ν-dysprosium borate in P1̄, for T = 600 K by r2SCAN → κL along a 2.0 W/m·K, κ_lat (b axis) 1.9 W/m·K, phonon thermal conductivity parallel to c 2.0 W/m·K
SrLaIr2Ge4 in Amm2, (010) surface, 11.0 Å film by r2SCAN+SOC → vacuum work function 3.75 eV
MgBeAl₄Si₂N₈ in P1 by GW (G₀W₀@r2SCAN) → theoretical energy band gap 6.66 eV
CaZn₂S₂Te in P3m1 by r2SCAN → directional harmonic mean hole mass ⟨1/mh*⟩⁻¹ 0.334 m0